Computed values

compound; space group; system; functional; remark; result
SrCa3Hf4O12; Pm; N on O's site, site 2c at 0.69 0.31 0.66; r2SCAN with HSE06 band edges; further charges may be stable; "unpaired electrons (charge +3) 2; unpaired electrons (charge +2) 1; unpaired electrons (charge +1) 2; unpaired electrons (charge 0) 1; unpaired electrons (charge -1) 0.00"
CaZrGeO5; P-1; niobium substituting for zirconium, crystallographic site 1a located at 0, 0, 0; r2SCAN with HSE06 band edges; -; "unpaired electrons (charge +1) 0.00; unpaired electrons (charge 0) 1; unpaired electrons (charge -1) 0.00; unpaired electrons (charge -2) 1; unpaired electrons (charge -3) 0.00"
Ag2BeSnS4; I-4; silver on the tin site; r2SCAN with HSE06 band edges; -; unpaired electrons (charge -2) 1
Ba2VN3; Cmce; nickel substituting for vanadium; r2SCAN with HSE06 band edges; -; "unpaired electrons (charge +2) 1; unpaired electrons (charge +1) 0.00; unpaired electrons (charge 0) 1; unpaired electrons (charge -2) 3; unpaired electrons (charge -3) 2"
α-quartz GeO2; P3121; Cr on Ge's site; r2SCAN with HSE06 band edges; -; "unpaired electrons (charge +2) 0.00; unpaired electrons (charge +1) 1; unpaired electrons (charge 0) 2; unpaired electrons (charge -1) 3"
K5Na3Mo4O16; P1; interstitial Na; r2SCAN with HSE06 band edges; further charges may be stable; "unpaired electrons (charge +1) 0.00; unpaired electrons (charge 0) 1"
Hf2N2S; P-3m1; silicon substituting for nitrogen; r2SCAN with HSE06 band edges; further charges may be stable; "unpaired electrons (charge +3) 0.00; unpaired electrons (charge +2) 1; unpaired electrons (charge +1) 0.00; unpaired electrons (charge 0) 1; unpaired electrons (charge -1) 0.00"
ZrO2; Pca2_1; indium substituting for zirconium; r2SCAN with HSE06 band edges; further charges may be stable; "unpaired electrons (charge +1) 0.00; unpaired electrons (charge 0) 1; unpaired electrons (charge -1) 0.00"
Cu10Te4S13; Cm; nickel substituting for copper, crystallographic site 2a located at 0, 0, 0; r2SCAN with HSE06 band edges; further charges may be stable; "unpaired electrons (charge 0) 1; unpaired electrons (charge -1) 0.00"
Cd2(SO4)(OH)2; C2/c; vanadium substituting for cadmium; r2SCAN with HSE06 band edges; -; "unpaired electrons (charge +2) 1; unpaired electrons (charge +1) 2; unpaired electrons (charge 0) 3"
ScTiSbO6; P-31c; scandium-site vacancy; r2SCAN with HSE06 band edges; further charges may be stable; "unpaired electrons (charge +2) 1; unpaired electrons (charge +1) 2; unpaired electrons (charge -3) 0.00"
BaSiN2; Cmce; nitrogen-site vacancy, Wyckoff position 8f (0, 0.1, 0.42); r2SCAN with HSE06 band edges; -; "unpaired electrons (charge +3) 0.00; unpaired electrons (charge +2) 1; unpaired electrons (charge +1) 0.00; unpaired electrons (charge 0) 1; unpaired electrons (charge -1) 0.00"
WSb2O6; P-1; tin substituting for antimony, Wyckoff 2i, at 0.38 0.92 0.33 in direct coordinates; r2SCAN with HSE06 band edges; -; "unpaired electrons (charge +1) 0.00; unpaired electrons (charge 0) 1; unpaired electrons (charge -1) 0.00"
Sn2O(SO4); P-42_1c; carbon substituting for oxygen, on the 8e position, fractional coordinates 0.17, 0.19, 0.65; r2SCAN with HSE06 band edges; -; "unpaired electrons (charge +4) 0.00; unpaired electrons (charge +2) 0.00; unpaired electrons (charge +1) 1; unpaired electrons (charge -1) 1; unpaired electrons (charge -2) 0.00"
Mg2ZnN2; I4/mmm; N vacancy; r2SCAN with HSE06 band edges; further charges may be stable; "unpaired electrons (charge +2) 1; unpaired electrons (charge +1) 0.00"
Ba(AsF6)F; P-1; K on Ba's site; r2SCAN with HSE06 band edges; -; "unpaired electrons (charge +1) 0.00; unpaired electrons (charge 0) 1; unpaired electrons (charge -1) 0.00"
P2Te2O9; Cc; tellurium-site vacancy, crystallographic site 4a located at 0.03, 0.47, 0.06; r2SCAN with HSE06 band edges; further charges may be stable; "unpaired electrons (charge 0) 0.00; unpaired electrons (charge -1) 1; unpaired electrons (charge -2) 0.00; unpaired electrons (charge -4) 0.00"
Al2Si2O7; C2/c; titanium substituting for aluminum; r2SCAN with HSE06 band edges; -; "unpaired electrons (charge +1) 0.00; unpaired electrons (charge 0) 1; unpaired electrons (charge -2) 1"
GaAl2As3; Cc; native aluminum interstitial; r2SCAN with HSE06 band edges; further charges may be stable; "unpaired electrons (charge +3) 0.00; unpaired electrons (charge +2) 1; unpaired electrons (charge +1) 0.00"
RbBSe3; P2_1/c; rubidium-site vacancy; r2SCAN+rVV10 with HSE06 band edges; further charges may be stable; "unpaired electrons (charge 0) 1; unpaired electrons (charge -1) 0.00"
3R-MoS2; R3m; molybdenum-site vacancy; r2SCAN+rVV10 with HSE06 band edges; -; "unpaired electrons (charge 0) 0.00; unpaired electrons (charge -1) 1; unpaired electrons (charge -2) 0.00"
CaAl2O4; P2_1/m; silicon substituting for aluminum, on the 2e position, fractional coordinates 0.84, 0.25, 0.89; r2SCAN with HSE06 band edges; further charges may be stable; "unpaired electrons (charge +1) 0.00; unpaired electrons (charge 0) 1"
Ba2WO3F4; Cc; chlorine substituting for oxygen, crystallographic site 4a located at 0.06, 0.41, 0.18; r2SCAN with HSE06 band edges; -; "unpaired electrons (charge +1) 0.00; unpaired electrons (charge 0) 1"
sulvanite-type Cu3VSe4; -; fluorine substituting for selenium; r2SCAN with HSE06 band edges; -; "unpaired electrons (charge +1) 0.00; unpaired electrons (charge 0) 1; unpaired electrons (charge -1) 2"
Sr2LaGaO5; Fmmm; zirconium substituting for lanthanum; r2SCAN with HSE06 band edges; -; "unpaired electrons (charge +1) 0.00; unpaired electrons (charge 0) 1; unpaired electrons (charge -1) 0.00"
ScInO3; R-3; native oxygen interstitial; r2SCAN with HSE06 band edges; -; "unpaired electrons (charge +2) 2; unpaired electrons (charge +1) 1; unpaired electrons (charge 0) 0.00; unpaired electrons (charge -2) 0.00"
Ba3P2Se8; P21/c; N on Se's site, site 4e at 0.12 0.55 0.15; r2SCAN+rVV10 with HSE06 band edges; further charges may be stable; "unpaired electrons (charge 0) 1; unpaired electrons (charge -1) 0.00"
As2O5; P41212; interstitial H; r2SCAN with HSE06 band edges; further charges may be stable; "unpaired electrons (charge +1) 0.00; unpaired electrons (charge 0) 1"
orthorhombic Cu2CdGeSe4; -; cadmium-site vacancy; r2SCAN with HSE06 band edges; further charges may be stable; "unpaired electrons (charge -1) 1; unpaired electrons (charge -2) 0.00"
B-Ta2O5; -; chromium interstitial; r2SCAN with HSE06 band edges; -; "unpaired electrons (charge +6) 0.00; unpaired electrons (charge +5) 1; unpaired electrons (charge +4) 2; unpaired electrons (charge +3) 3; unpaired electrons (charge +2) 2; unpaired electrons (charge +1) 1"
Ba3Ca2Si2N6; C2/c; aluminum substituting for silicon; r2SCAN with HSE06 band edges; -; "unpaired electrons (charge +2) 1; unpaired electrons (charge +1) 0.00; unpaired electrons (charge 0) 1; unpaired electrons (charge -1) 0.00"
Sr2NbN3; C2/c; sulfur substituting for nitrogen, Wyckoff position 8f (0.17, 0.34, 0.37); r2SCAN with HSE06 band edges; -; "unpaired electrons (charge +1) 0.00; unpaired electrons (charge 0) 1; unpaired electrons (charge -1) 0.00"